In2BiSb [P-4m2] | r2SCAN+rVV10 | elastic stiffness constant C11: 72.4 GPa | elastic stiffness constant C12: 19.7 GPa | elastic stiffness constant C13: 33.4 GPa | elastic stiffness constant C33: 59.2 GPa | elastic stiffness constant C44: 25.7 GPa | elastic stiffness constant C66: 12.5 GPa
tetragonal LaPdSn₂ [P4/nmm] | r²SCAN | atomic volume: 26 Å^3/atom
Sr3Zn8In3 [Immm] | r²SCAN | bulk modulus K: 50 GPa
orthorhombic Ca₃BiP [Pnma], valence-band holes | r2SCAN with spin–orbit coupling (remark: The undoped crystal's own electrons and holes change the coefficient by 10 μV/K or more up to 10¹⁸ per cm³ at 900 K, and the second set's often at heavier doping and lower temperature too. Those values hang on the gap, and on giving electrons and holes the same relaxation time. r2SCAN usually makes a gap too narrow) | Seebeck coefficient at 300 K and a carrier concentration of 1e+18 cm⁻³: 397 μV/K | Seebeck coefficient at 300 K and a carrier concentration of 1e+19 cm⁻³: 216 μV/K | Seebeck coefficient at 300 K and a carrier concentration of 1e+20 cm⁻³: 103 μV/K | Seebeck coefficient at 300 K and a carrier concentration of 1e+21 cm⁻³: 31 μV/K
hexagonal LuGaO₃ [P6₃cm] | DD-RSH-CAM with spin-orbit coupling | computed Eg^dir − Eg (DD-RSH-CAM): 0.06 eV
AgIn₀.₇₃₃Rh₀.₂₆₇O₂ [R-3m], random solid solution | HSE06 | computed E_gap: 1.7 eV
monoclinic K₂VCl₄F₂ [C2/m] | r2SCAN+U+rVV10 | E(VB) − E(VB−1) in the spin channel of the valence-band maximum: 0.05 eV
monoclinic SrMgYWO₆ [Cm], at the lattice parameters of CaMgYWO₆ | MACE-MPA-0 (machine-learned potential) | wavenumber of the lowest-lying optical phonon at the Brillouin zone centre (negative if imaginary): 97.22 1/cm
interface between Ti₃Pd₅ and GaN(10-10) | r2SCAN with HSE06 band edges (remark: this method failed its lab check) | electron barrier height: 0.65 eV | hole barrier height: 2.51 eV
monoclinic TbBiI₆ [C2] | r2SCAN+rVV10 shifted to the HSE06 gap | long-wavelength refractive index: 2.32 | high-frequency dielectric constant: 5.38 | index of refraction at 589 nm: 2.49 | zero-frequency electronic birefringence Δn(0): 0.046 | birefringence Δn at 589 nm: 0.065 | Abbe coefficient: 10
triclinic C₁₁H₁₅NO [P-1] | HSE06 | computed minimum direct band gap: 5.22 eV | computed fundamental gap including spin–orbit effects: 5.02 eV
monoclinic CuZnGaSe₃ [Cm] | r²SCAN | atomic volume: 22 Å^3/atom
Pna2₁ BiInO₃(100)/Fd-3m Ge(110) stack | r2SCAN+rVV10 with HSE06 band edges | valence band offset of the film with respect to the substrate: -2.45 eV
Sn(100)–Ni₂B(101) interface | r2SCAN+rVV10 | interface separation energy: 2.67 J/m^2 | contact angle θ: 0 degrees | interfacial separation: 1.66 Å
Y6PdPtAg4 [I4/mmm] | BEEF-vdW | electronic density of states near the Fermi level (within about 0.4 eV): 0.802 states/eV per atom | frequency of the highest optical mode at Γ in the computed cell: 162.6 1/cm | E_mix (ref. Y₃PdAg₂ and Y₃PtAg₂, both P4/mmm): -2.134 meV per atom
trigonal Rb₃NaMn₂Br₈ [P-3m1] | r2SCAN+U+rVV10 | Néel transition temperature: 0.82 K | magnetic transition temperature (MFA): 2.8 K | Weiss temperature θW: -8.3 K | energy span of the magnon dispersion: 0.48 meV
monoclinic Bi₂Ti₄O₁₁ [C2/m], ε_[010] = +1%, uniaxial | PET-OMAD-S (machine-learned potential) | wavenumber of the lowest-lying optical phonon at the Brillouin zone centre (negative if imaginary): -40.18 1/cm
orthorhombic Ag₂CdSnSe₂S₂ [Fmm2] | r2SCAN with spin–orbit coupling (remark: The undoped crystal's own electrons and holes change the coefficient by 10 μV/K or more up to 10¹⁹ per cm³ at 600 K and up to 10²⁰ at 900 K, and the second set's often at heavier doping and lower temperature too. Those values, of which some even have their sign reversed, hang on the gap, and on giving electrons and holes the same relaxation time. r2SCAN usually makes a gap too narrow. HSE06 gives these bands a gap of 0.91 eV) | Seebeck coefficient S (undoped, DOS scattering, 300 K): -548 μV/K | Seebeck coefficient S (undoped, DOS scattering, 600 K): -258 μV/K | Seebeck coefficient S (undoped, DOS scattering, 900 K): -165 μV/K
tetragonal Mn₂Ni₉Zn [P4/mmm] | r²SCAN | mean Bader atomic volume of manganese: 10.0 Å³ | mean Bader atomic volume of nickel: 11.4 Å³ | mean Bader atomic volume of zinc: 10.4 Å³
Pm-3m BaMoO3(111) on P63/mmc Ru(0001) | r2SCAN+rVV10 | work of separation per unit area: 3.60 J/m^2 | shortest nearest-neighbor distance across the interface: 2.28 Å | ΔΦ (film relative to the substrate): -1.06 eV
triclinic Pb₃FeF₉·H₂O [P-1] | r2SCAN with spin–orbit coupling | anisotropy constant K: 0.040 MJ/m³ | magnetic anisotropy ΔE: 0.053 meV per magnetic atom
cubic Ag₃AsSe₄ [P-43m], under biaxial strain of -2.4% in the (111) plane | HSE06 | atomic volume: 26 Å^3/atom
Rb4SrMn3F12 [Im-3m] | r2SCAN+U | EFG asymmetry parameter η at the Mn site: 0.00 | magnitude of the Mn quadrupole coupling constant: 31.3 MHz | frequency of the uppermost Mn NQR line: 9.39 MHz
monoclinic NaTl₃Fe₂Cl₈ [C2] | r2SCAN+U+rVV10 | maximum integrated spin magnetization within an atomic sphere: 3.48 μ_B | total energy of the lowest non-AM ordering minus that of the lowest AM ordering: -0.4 meV per magnetic atom
hexagonal LiTaO₂ [P6₃/mmc] | r²SCAN | net magnetic moment μ: 0.0 μB/atom
monoclinic W₂MoAl₇Co [Cm] | vdW-DF2 | atomic volume: 15 Å^3/atom
cubic HfNiCuIn [F-43m] | r²SCAN | wavelength at the reflectance minimum: 530 nm | reflectance at the dip: 37 %
TiV3O8 [Pm], +1.2% shear strain between [100] and [010] | PBEsol | net magnetic moment μ: 0.2 μB/atom
orthorhombic Ta₂Rh₃Pd₃ [Pmmm] | r²SCAN | DOS at the Fermi level (SOC included): 0.48 per eV per atom
tetragonal MgNiRh₂ [P4/mmm] | r²SCAN | magnitude of the Ni quadrupole coupling constant: 5.95 MHz | frequency of the uppermost Ni NQR line: 2.98 MHz | main component Vzz of the EFG tensor at Rh: -1.24 ×10²¹ V/m² | EFG asymmetry parameter η at the Rh site: 0.93
CePuAl4 [F-43m] | r²SCAN | main component Vzz of the EFG tensor at Al: 1.27 ×10²¹ V/m² | EFG asymmetry parameter η at the Al site: 0.09 | magnitude of the Al quadrupole coupling constant: 4.49 MHz | frequency of the uppermost Al NQR line: 1.34 MHz
monoclinic Pd₂Pt₆In [C2/m] | r²SCAN | Pd 4d electron count per atom (filled states): 9.3 | Pd 4d-band center vs. EF (occupied states): -2.73 eV | Pt 5d electron count per atom (filled states): 9.0 | Pt 5d-band center vs. EF (occupied states): -3.21 eV | In 5s electron count per atom (filled states): 1.0 | In 5s-band center vs. EF (occupied states): -7.28 eV